formula, space group, theory, remark, result
Se4SnV, C2/m, r2SCAN+rVV10, other calculations of this phase find no net moment, magnetic moment 1.14 μB per formula unit
FeMn3O8Si2, P2_1, PBE+U, another spin order may be lower, magnetic moment 0.99 μB per formula unit
AuF6Fe, R-3, BLYP, -, total spin moment per formula unit 3.00 μB
Cs2Sn2O3, I213, r2SCAN+rVV10, -, magnetic moment per formula unit 0.00 μB
Rh2HfAl, Fm-3m, r²SCAN, the magnetic order is undecided, magnetic moment 0.29 μB/formula unit
Hf10KLa6S20Se6, C2/m, r²SCAN, -, net moment 0.00 μB/formula unit
KO8P2Rh, C2/m, r²SCAN, -, net magnetic moment 0.00 μB/formula unit
O12SnTh5, Pca2_1, HSE06, -, total magnetic moment 0.00 μB per formula unit